Calculated properties

According to r2SCAN+rVV10, a film of rhombohedral CaPtF6 (01-12) on tetragonal CuGaS2 (101) has an ideal work of separation of 0.503 J m-2, a minimum interfacial distance of 1.99 angstrom and an interfacial dipole shift of 0.216 eV.

At the r2SCAN+rVV10 level, a film of rhombohedral MgPSe3 (0001) on cubic Mg2Sn (111) shows an ideal work of separation of 0.421 J m-2, a minimum interfacial distance of 2.63 angstrom and an interfacial dipole shift of 0.954 eV.

According to r2SCAN+rVV10, a film of cubic KCl (100) on tetragonal KInTe2 (211) has an ideal work of separation of 0.228 J m-2, a minimum interfacial distance of 2.71 angstrom and an interfacial dipole shift of -0.500 eV.

According to r2SCAN+rVV10, a film of monoclinic HfTe3 (10-1) on chalcopyrite AgAlTe2 (101) (remark: this method failed a lab check: work of separation) has an ideal work of separation of 0.368 J m-2.

According to r2SCAN+rVV10, a film of tetragonal BiOCl (001) on rhombohedral Sr2NI (11-20) has an ideal work of separation of 0.356 J m-2, a minimum interfacial distance of 3.06 angstrom and an interfacial dipole shift of 1.26 eV.

At the r2SCAN+rVV10 level, a film of rhombohedral Ni3S2 (01-12) on cubic LaPb3 (110) shows an ideal work of separation of 1.70 J m-2, a minimum interfacial distance of 2.51 angstrom and a junction contact potential of 1.75 eV.

At the r2SCAN+rVV10 level, a film of tetragonal Ti5Se4 (100) on cubic ZnTe (110) (remark: this method failed a lab check: work of separation) shows an ideal work of separation of 0.267 J m-2.

At the r2SCAN+rVV10 level, W (110) in contact with HfC (110) shows an ideal work of separation of 4.99 J m-2, an adhesion work (no more than twice the surface energy of the metal) of 4.99 J m-2, a contact angle of 73.9 ° and an interfacial separation of 1.75 angstrom.

According to r2SCAN+rVV10, a film of wolframite-type ZnWO4 (010) on orthorhombic BeSiN2 (010) has an ideal work of separation of 2.18 J m-2, a minimum interfacial distance of 1.67 angstrom and an interfacial dipole shift of -0.17 eV.

At the r2SCAN+rVV10 level, a film of tetragonal AuI (001) on cubic BaSnO3 (100) shows an ideal work of separation of 0.494 J m-2, a minimum interfacial distance of 2.80 angstrom and an interfacial dipole shift of 1.39 eV.

At the r2SCAN+rVV10 level, Fm-3m Na2Se(111) on P63/mmc MoTe2(0001) shows an ideal work of separation of 0.259 J m-2, a minimum interfacial distance of 3.18 angstrom and an interfacial dipole shift of -0.615 eV.

According to r2SCAN+rVV10, a film of hexagonal BaAgSb (10-12) on orthorhombic Ca2SiO4 (110) has an ideal work of separation of 0.727 J m-2, a minimum interfacial distance of 2.54 angstrom and an interfacial dipole shift of 2.41 eV.

At the r2SCAN+rVV10 level, Fm-3m SrF2(111) on P4/mmm K2PdCl4(100) shows an ideal work of separation of 0.196 J m-2, a minimum interfacial distance of 2.71 angstrom and an interfacial dipole shift of 0.769 eV.

According to r2SCAN+rVV10, a film of hexagonal TiSe (10-10) on hexagonal Hf5Si3 (0001) has an ideal work of separation of 2.44 J m-2, a minimum interfacial distance of 2.55 angstrom and a junction contact potential of 0.80 eV.

According to r2SCAN+rVV10, Ir (001) in contact with O-ended PtCoO2 (0001) has an ideal work of separation of 2.85 J m-2, an adhesion work (no more than twice the surface energy of the metal) of 2.85 J m-2, a contact angle of 101 ° and an interfacial separation of 1.97 angstrom.

According to r2SCAN+rVV10, Fm-3m Pt(100) on Fm-3m Ir2P(100) has an ideal work of separation of 5.61 J m-2, a minimum interfacial distance of 2.76 angstrom and a junction contact potential of 0.660 eV.

At the r2SCAN+rVV10 level, a film of trigonal Sb2Te (0001) on monoclinic TiO (20-1) shows an ideal work of separation of 1.43 J m-2, a minimum interfacial distance of 2.76 angstrom and a junction contact potential of 1.46 eV.

At the r2SCAN+rVV10 level, In (101) in contact with WC-ended W2C (110) shows an ideal work of separation of 2.46 J m-2, an adhesion work (no more than twice the surface energy of the metal) of 1.03 J m-2, a contact angle of 0 ° and an interfacial separation of 1.90 angstrom.

At the r2SCAN+rVV10 level, a film of hexagonal SrTa4O11 (11-20) on tetragonal PtS (100) shows an ideal work of separation of 1.22 J m-2, a minimum interfacial distance of 1.97 angstrom and an interfacial dipole shift of -0.485 eV.

According to r2SCAN+rVV10, a film of rhombohedral PdCoO2 (0001) on body-centered cubic Li (111), lattice match 2 has an ideal work of separation of 5.47 J m-2, a minimum interfacial distance of 1.92 angstrom and a junction contact potential of 4.98 eV.

At the r2SCAN+rVV10 level, a film of chalcopyrite-type ZnSnSb2 (100) on cubic MgSe (100) shows an ideal work of separation of 0.171 J m-2, a minimum interfacial distance of 3.10 angstrom and an interfacial dipole shift of -0.144 eV.

At the r2SCAN+rVV10 level, a film of bct In (101) on hexagonal MnSb (10-10) shows an ideal work of separation of 0.978 J m-2, a minimum interfacial distance of 2.77 angstrom and a junction contact potential of -0.676 eV.

According to r2SCAN+rVV10, a film of cubic Si (100) on hexagonal SrP (10-10) has an ideal work of separation of 1.81 J m-2, a minimum interfacial distance of 2.26 angstrom and an interfacial dipole shift of 1.87 eV.

According to r2SCAN+rVV10, I4/mmm Ba2ZrO4(001) on P63mc CdSe(10-10) has an ideal work of separation of 0.713 J m-2, a minimum interfacial distance of 2.18 angstrom and an interfacial dipole shift of -2.67 eV.